[r2SCAN] Sc₄CoRhCu₂ (R3̄m, rhombohedral): Im ε_inter at ħω = 3 eV = 8.6, Im ε_inter at ħω = 5 eV = 9.6
[r2SCAN] Pt₈Si (I4/mmm, tetragonal): Im ε_inter at ħω = 3 eV = 15, Im ε_inter at ħω = 5 eV = 6.1
[r2SCAN] Sc2ZnGa8 (P4/mmm): Im ε_inter at ħω = 3 eV = 17, Im ε_inter at ħω = 5 eV = 7.4
[r2SCAN] BaAl₁₁ (I4₁/amd, tetragonal): Im ε_inter at ħω = 3 eV = 9.6, Im ε_inter at ħω = 5 eV = 2.6
[r2SCAN] Na₂Ba₃Pd (Cmmm, orthorhombic): Im ε_inter at ħω = 0.5 eV = 37, Im ε_inter at ħω = 0.75 eV = 25, Im ε_inter at ħω = 1 eV = 21, Im ε_inter at ħω = 1.25 eV = 22, Im ε_inter at ħω = 1.5 eV = 14, Im ε_inter at ħω = 2 eV = 5.7
[r2SCAN] Pd₇SnSe₂ (I4/mmm, tetragonal): Im ε_inter at ħω = 0.5 eV = 60, Im ε_inter at ħω = 0.75 eV = 46, Im ε_inter at ħω = 1 eV = 40, Im ε_inter at ħω = 1.25 eV = 30, Im ε_inter at ħω = 1.5 eV = 23, Im ε_inter at ħω = 2 eV = 14
[r2SCAN] LaCrAl₅ (P4/mmm, tetragonal): Im ε_inter at ħω = 0.5 eV = 24, Im ε_inter at ħω = 0.75 eV = 26, Im ε_inter at ħω = 1 eV = 38, Im ε_inter at ħω = 1.25 eV = 48, Im ε_inter at ħω = 1.5 eV = 40, Im ε_inter at ħω = 2 eV = 28
[r2SCAN+rVV10] Hg2GeSe (Pmn21): Im ε_inter at ħω = 0.5 eV = 15, Im ε_inter at ħω = 0.75 eV = 43, Im ε_inter at ħω = 1 eV = 34, Im ε_inter at ħω = 1.25 eV = 16, Im ε_inter at ħω = 1.5 eV = 15, Im ε_inter at ħω = 2 eV = 21
[r2SCAN] Ti₄In₃ (P6/mmm, hexagonal): Im ε_inter at ħω = 3 eV = 10, Im ε_inter at ħω = 5 eV = 16
[r2SCAN] Sr2RhPtN (P4/mmm): Im ε_inter at ħω = 0.5 eV = 46, Im ε_inter at ħω = 0.75 eV = 22, Im ε_inter at ħω = 1 eV = 21, Im ε_inter at ħω = 1.25 eV = 18, Im ε_inter at ħω = 1.5 eV = 15, Im ε_inter at ħω = 2 eV = 12
[r2SCAN] Mg2Pt3Ge (R-3m): Im ε_inter at ħω = 3 eV = 9.2, Im ε_inter at ħω = 5 eV = 6.2
[r2SCAN+rVV10] LaAuBi2 (I4/mmm): Im ε_inter at ħω = 0.5 eV = 50, Im ε_inter at ħω = 0.75 eV = 35, Im ε_inter at ħω = 1 eV = 21, Im ε_inter at ħω = 1.25 eV = 24, Im ε_inter at ħω = 1.5 eV = 26, Im ε_inter at ħω = 2 eV = 28
[r2SCAN] NiCuSb4 (P21/c): Im ε_inter at ħω = 0.5 eV = 56, Im ε_inter at ħω = 0.75 eV = 46, Im ε_inter at ħω = 1 eV = 53, Im ε_inter at ħω = 1.25 eV = 55, Im ε_inter at ħω = 1.5 eV = 47, Im ε_inter at ħω = 2 eV = 36
[r2SCAN] Ce₄O₄S₃ (Pbam, orthorhombic): Im ε_inter at ħω = 0.5 eV = 3.6, Im ε_inter at ħω = 0.75 eV = 1.7, Im ε_inter at ħω = 1 eV = 0.77, Im ε_inter at ħω = 1.25 eV = 0.08, Im ε_inter at ħω = 1.5 eV = 0.38, Im ε_inter at ħω = 2 eV = 2.2
[r2SCAN] Hf₃Si₂ (P4/mbm, tetragonal): Im ε_inter at ħω = 3 eV = 13, Im ε_inter at ħω = 5 eV = 11
[r2SCAN] Sc₂NiAg (P4/mmm, tetragonal): Im ε_inter at ħω = 3 eV = 10, Im ε_inter at ħω = 5 eV = 5.7